Computed values

When Zn2SiO4 (R-3) is measured, the linear thermal expansion coefficient is 3 10⁻⁶/K (willemite).
Task: estimate the r2SCAN result for rhombohedral zinc silicate (R-3, rhombohedral).
Answer: directionally averaged linear thermal expansion coefficient αL at 100 K -1.6 ppm/K, directionally averaged linear thermal expansion coefficient αL at 200 K -0.5 ppm/K, directionally averaged linear thermal expansion coefficient αL at room temperature 0.6 ppm/K, directionally averaged linear thermal expansion coefficient αL at 400 K 1.3 ppm/K, directionally averaged linear thermal expansion coefficient αL at 500 K 1.7 ppm/K and directionally averaged linear thermal expansion coefficient αL at 700 K 2.2 ppm/K

Q: What does r2SCAN with HSE06 band edges give for Ni on the Ag site in rhombohedral silver orthoborate (R-3c, rhombohedral) (in equilibrium with the phases into which the crystal would decompose)?
A: The energy of defect formation with the Fermi level at the gap centre is 2.28 eV.